AM05 gives InAsS [P2₁/m] a unit cell volume of 131.6 Å³ and a number of formula units Z of 2.
DFT-PBE gives Ti3VFe2P3 [Amm2] a cell volume V of 228.2 Å³ and a number of formula units Z of 2.
r2SCAN+rVV10+SOC predicts that ordered In₀.₂Al₀.₈Sb [Cm] has a cell volume V of 603.2 Å³ and a number of atoms in the cell of 20.
r2SCAN+D3(BJ) predicts that TeAsI [P3m1] has a unit cell volume of 95.68 Å³, a number of atoms in the cell of 3 and a volume per atom of 31.89 Å³.
MACE-MPA-0 (machine-learned potential) gives SrCuAgPbSSe3 [P1] a unit cell volume (8 atoms) of 205.4 Å³.
DFT-PBEsol gives Pb₂HgS₂I₂ [C2/m] a volume of the unit cell (Z = 2) of 441.1 Å³.
DFT (LDA) gives WNbAlC [P6̄m2] a unit cell volume of 108.3 Å³ and a number of formula units Z of 2.
vdW-DF-cx predicts that Na5Al3F14 [P4/mnc] has a conventional cell volume of 523.6 Å³ and a number of formula units Z of 2.
DFT-PBE gives O3-type NaCrS₂ a unit-cell volume (hexagonal axes, 12 atoms) of 217.0 Å³ and a volume per atom of 18.09 Å³.
MACE-MPA-0 (machine-learned potential) predicts that PtPdNi2Si2 [P3m1] has a volume of the unit cell (6 atoms) of 81.73 Å³.
DFT (LDA) gives W₂Si [I4/mcm] a volume of the conventional unit cell of 168.6 Å³, a number of formula units Z of 4 and a volume per atom of 14.05 Å³.
PBE+D3(BJ) gives CdHgAsF [P-6m2] a unit-cell volume (Z = 1) of 93.10 Å³ and a volume per atom of 23.28 Å³.